DFT results

Within PBEsol+DMFT at 600 K, Nb4Tc2O15 (space group C2/c) (double counting: following, bands: pbesol, kelvin: 600) is found to have a magnetic-ion character at the poorer band edge in DMFT, set to 0 if gapless or if a wide band determines the gap of 0.00 %. Within r2SCAN+DMFT at 600 K with a fixed double counting, Fe7Al (space group I4/mmm) is found to have a magnetic-ion character at the poorer band edge in DMFT, set to 0 if gapless or if a wide band determines the gap of 0.00 %. Within r2SCAN+DMFT at 600 K with a fixed double counting, Nb2Fe3Sn (space group P63/mmc) (double counting: fixed, bands: r2scan, kelvin: 600) is found to have a magnetic-ion character at the poorer band edge in DMFT, set to 0 if gapless or if a wide band determines the gap of 0.00 %. Within r2SCAN+DMFT at 600 K with a fixed double counting, Mn5B3 (space group I4/mcm) is found to have a magnetic-ion character at the poorer band edge in DMFT, set to 0 if gapless or if a wide band determines the gap of 0.00 %. Li2RhO3 (space group C2/m) was studied in r2SCAN+DMFT at 600 K, where its magnetic-ion character at the poorer band edge in DMFT, set to 0 if gapless or if a wide band determines the gap equals 0.00 %. Within r2SCAN+DMFT at 600 K with a fixed double counting, YCo2NiZn2 (space group Cmmm) (double counting: fixed, bands: r2scan, kelvin: 600) is found to have a magnetic-ion character at the poorer band edge in DMFT, set to 0 if gapless or if a wide band determines the gap of 0.00 %. SnVO4 (space group Cmmm) was studied in PBEsol+DMFT at 600 K, where its magnetic-ion character at the poorer band edge in DMFT, set to 0 if gapless or if a wide band determines the gap equals 85 %. CoZn (space group P4/mmm) (double counting: fixed, bands: pbesol, kelvin: 600) was studied in PBEsol+DMFT at 600 K with a fixed double counting, where its magnetic-ion character at the poorer band edge in DMFT, set to 0 if gapless or if a wide band determines the gap equals 0.00 %.